With r2SCAN+rVV10, we obtain for trigonal In1 Sn1 Te3 (P-31m, No. 162) a shear modulus of 11.2 GPa, a Young's modulus of 29.4 GPa, a Poisson ratio of 0.31, a density of 5.94 g/cm³, a hydrostatic bulk modulus of 21.7 GPa and a universal anisotropy index of 4.3.